First-principles data

1. AlCoFe$_{6}$ [P4/mmm, no. 123]: DFT-r2SCAN r²SCAN-calculated μ_0M_s 2.14 T, self-consistent r2SCAN anisotropy field 0.2 T, upper bound on (BH)_max from self-consistent r2SCAN 254 kJ/m³, dimensionless magnetic hardness calculated self-consistently with r²SCAN 0.19
2. CrIPo [P2$_{1}$/m, no. 11]: DFT-r2SCAN r²SCAN-calculated μ_0M_s 0.00 T
3. Mg$_{4}$O$_{5}$V [R-3m, no. 166]: DFT-r2SCAN r²SCAN-calculated μ_0M_s 0.00 T